First-principles data

- SnCe₃ in Pm3̄m, no. 221: r²SCAN volume of the conventional unit cell 115.8 Å³, number of formula units Z 1
- InNiCu₂ in F4̄3m, no. 216: PET-OMat-S (machine-learned potential) volume of the conventional unit cell (Z = 4) 220.4 Å³